DFT results

When Sc3TiO6 (space group R-3) is calculated with DFT-r2SCAN, the volume of the conventional unit cell (hexagonal axes, Z = 6) is 699.0 Å³ and the volume per atom is 11.65 Å³. We ran r2SCANh on wurtzstannite copper cadmium germanium sulfide and found that its conventional cell volume is 316.5 Å³ and its number of atoms in the cell is 16. We ran DFT-r2SCAN on monoclinic Zr<sub>2</sub>GeSiO<sub>8</sub> (space group #12) and found that its volume of the conventional unit cell is 256.7 Å³ and its number of atoms in the cell is 24. We ran DFT-PBE on monoclinic Zr<sub>3</sub>VC<sub>2</sub>N<sub>2</sub> (space group #12) and found that its cell volume is 185.4 Å³ and its number of formula units Z is 2. When tetragonal sodium monophosphide (space group #123) is calculated with PET-OMat-S (machine-learned potential), the volume of the unit cell is 35.08 Å³ and the number of formula units Z is 1. We ran DFT-PBEsol on trigonal NaAlS<sub>2</sub> (space group #164) and found that its unit cell volume is 71.38 Å³ and its number of formula units Z is 1. We ran PET-OMAD-S (machine-learned potential) on monoclinic SnGe<sub>2</sub>Si<sub>3</sub>N<sub>8</sub> (space group #5) and found that its volume of the unit cell (28 atoms) is 308.8 Å³ and its volume per atom is 11.03 Å³. We ran DFT-r2SCAN on rhombohedral BaRh<sub>2</sub>Sn (space group #166) and found that its unit-cell volume (hexagonal axes) is 304.0 Å³, its number of atoms in the cell is 12 and its volume per atom is 25.33 Å³. When Sc5Ni2Sb (space group I4/mcm) is calculated with DFT-r2SCAN, the volume of the unit cell is 634.2 Å³ and the number of formula units Z is 4. We ran DFT-PBE on orthorhombic PTaO<sub>4</sub> (space group #65) and found that its conventional cell volume (Z = 2) is 135.5 Å³. We ran DFT-PBEsol on trigonal GaAlN<sub>2</sub> (space group #156) and found that its volume of the conventional unit cell is 131.0 Å³, its number of formula units Z is 3 and its volume per atom is 10.91 Å³. We ran DFT-r2SCAN on tetragonal La<sub>2</sub>NiIr<sub>4</sub>Sn<sub>3</sub> (space group #115) and found that its unit cell volume is 208.5 Å³, its number of formula units Z is 1 and its volume per atom is 20.85 Å³. We ran DFT-PBEsol on trigonal Mo<sub>4</sub>AsP<sub>7</sub> (space group #156) and found that its unit cell volume (12 atoms) is 195.2 Å³. When hexagonal stannous selenide (space group #186) is calculated with r2SCAN+rVV10, the cell volume is 134.2 Å³ and the number of atoms in the cell is 4. When KCuSe4 (space group P213) is calculated with DFT-r2SCAN, the unit cell volume (Z = 4) is 745.4 Å³ and the volume per atom is 31.06 Å³. When tetragonal CoNiGa<sub>2</sub> (space group #123) is calculated with DFT-r2SCAN, the cell volume is 47.52 Å³, the number of formula units Z is 1 and the volume per atom is 11.88 Å³. When RbKAu2C4 (space group I4/mmm) is calculated with TM, the cell volume is 386.5 Å³ and the number of formula units Z is 2. We ran DFT-r2SCAN on K2NiP2 (space group Cmcm) and found that its conventional cell volume (20 atoms) is 488.0 Å³. We ran DFT (LDA) on cubic MgRuIrAl (space group #216) and found that its unit cell volume (Z = 4) is 216.2 Å³. We ran PET-OMat-S (machine-learned potential) on B1 aluminium nitride and found that its unit cell volume (8 atoms) is 67.34 Å³. We ran DFT-PBE on In2GaAlSe6 (space group P-6m2) and found that its unit-cell volume is 254.6 Å³ and its number of atoms in the cell is 10. When rock-salt zirconium(III) nitride (space group #225) is calculated with DFT-PBEsol, the volume of the unit cell (Z = 4) is 94.31 Å³. We ran DFT-r2SCAN on L21 FeCo<sub>2</sub>Ga and found that its conventional cell volume (16 atoms) is 182.4 Å³. We ran DFT-HSE06 on orthorhombic Ni<sub>3</sub>AgCu<sub>4</sub> (space group #25) (remark: doubtful) and found that its unit-cell volume is 102.3 Å³, its number of formula units Z is 1 and its volume per atom is 12.78 Å³.